compound	space group	functional	result
Rb2HgSe2	Pbam	r2SCAN+rVV10	unit cell volume (Z = 2) 353.7 Å³
Pd3Tl2S2	R-3m	HSE06	unit-cell volume (hexagonal axes) 424.0 Å³; number of formula units Z 3
TiCu2	P6/mmm	PBEsol	unit cell volume (Z = 1) 38.28 Å³
Sn6SSeTe4	Cm	LDA	unit cell volume 766.6 Å³; number of formula units Z 2